Calculated properties

At the r2SCAN meta-GGA level, MgHgS2 [P3m1] shows a mean longitudinal optical phonon energy of 30 meV.